{"formula": "Sn5O6", "sg": "P21/c", "case": "N substituting for O (site 2 of 3), 1 in 24", "xc": "DFT (r2SCAN)", "computed largest energy gap near the Fermi level [eV]": 1.478, "computed energy of the lowest unoccupied state relative to the highest occupied state [eV]": 0.000}
{"formula": "Pb2TiO4", "sg": "Pnma", "xc": "DFT (r2SCAN)", "E_above_hull [meV/atom]": 104, "E_coh [eV atom⁻¹]": 5.17, "crystallographic density Dx [g/cm3]": 7.02, "formation energy per atom including spin-orbit coupling [eV atom⁻¹]": -1.975}
{"formula": "ordered Ta0.4Nb0.6Ru", "sg": "P2/m, No. 10", "case": "neutral Ta vacancy, supercell size: 30 atoms, reference: pure elements", "xc": "BEEF-vdW", "remark": "doubtful: it includes the strain energy of another functional's geometry", "formation enthalpy [eV]": 2.81}
{"formula": "Cd2GeP4", "sg": "Pnma, No. 62", "xc": "r2SCAN + spin-orbit coupling", "remark": "The undoped crystal's own electrons and holes change the coefficient by 10 μV/K or more up to 10¹⁸ per cm³ at 900 K, and the second set's often at heavier doping and lower temperature too. Those values hang on the gap, and on giving electrons and holes the same relaxation time. r2SCAN usually makes a gap too narrow. HSE06 gives these bands a gap of 1.26 eV", "ratio of a-axis electrical conductivity to relaxation time at 600 K without doping [×10¹⁸ per Ω m s]": 0.0019, "ratio of a-axis electrical conductivity to relaxation time at 900 K without doping [×10¹⁸ per Ω m s]": 0.059, "σbb/τ at zero doping and T = 600 K [×10¹⁸ per Ω m s]": 0.0019, "σbb/τ at zero doping and T = 900 K [×10¹⁸ per Ω m s]": 0.059, "σc/τ (undoped, 600 K) [×10¹⁸ per Ω m s]": 0.0012, "σc/τ (undoped, 900 K) [×10¹⁸ per Ω m s]": 0.035}
{"formula": "Ti-Cu-Ga compound TiCu2Ga3", "sg": "Cmmm, No. 65", "xc": "DFT (r2SCAN)", "ρ × λ (worst axis) [×10⁻¹⁶ Ω m²]": 27.4}
{"formula": "ytterbium aluminum germanide (YbAl2Ge2)", "sg": "P-3m1, No. 164", "xc": "DFT (r2SCAN)", "plasma frequency [eV]": 2.69, "Fermi velocity vF (rms) [×10⁵ m/s]": 4.31, "product of resistivity and mean free path [×10⁻¹⁶ Ω m²]": 33.8, "minimum plasma energy ħω_p [eV]": 1.84, "Drude plasma energy (maximum over directions) [eV]": 3.03, "ρλ along the most favorable axis [×10⁻¹⁶ Ω m²]": 29.3}
{"formula": "Zn2Sn2AsP3", "sg": "C2", "case": "Sn on Zn's site", "xc": "hybrid DFT (HSE06)", "remark": "further charges may be stable", "(+2/0) charge transition level above the VBM [eV]": 1.29, "(+2/0) charge transition level below the CBM [eV]": 0.11}
{"formula": "strontium molybdenum oxide (Sr2Mo2O5)", "sg": "C2/m, No. 12", "xc": "DFT (r2SCAN)", "maximum on-site magnetic moment [μB]": 0.83, "Js [T]": 0.00, "magnitude of the spin polarization at the Fermi level [%]": 0.00}
{"formula": "cesium potassium copper fluoride (Cs2KCuF6)", "sg": "Fm-3m, No. 225", "case": "under biaxial strain of -1.6% in the (111) plane", "xc": "hybrid DFT (HSE06)", "lowest zone-center optical phonon frequency (negative if imaginary) [cm-1]": 62.98}
{"formula": "Mo4ReS9Te", "sg": "Cm, No. 8", "case": "-2.4% (001) biaxial strain, out-of-plane dimension fixed", "xc": "HSE06+D3(BJ)", "DOS within ~0.4 eV of EF [states/eV per atom]": 0.263, "spin polarization ratio near the Fermi energy [%]": 16.61, "highest spin magnetic moment among all atomic sites [μB]": 0.568}
{"formula": "barium manganese bismuth fluoride (BaMnBiF)", "sg": "P4/nmm, No. 129", "case": "(101) surface plane, terminated by Ba over MnF, from the bulk band edges", "xc": "r2SCAN+rVV10", "VBM depth below vacuum [eV]": 2.70}
{"formula": "Ti2MnCoRh2Ga2", "sg": "P-4m2, No. 115", "xc": "DFT (r2SCAN)", "principal EFG component Vzz at the Ga site [×10²¹ V/m²]": -0.86, "EFG asymmetry (Ga)": 0.08, "size of the Ga NMR quadrupolar coupling CQ [MHz]": 3.57, "highest nuclear quadrupole resonance frequency of gallium [MHz]": 1.79}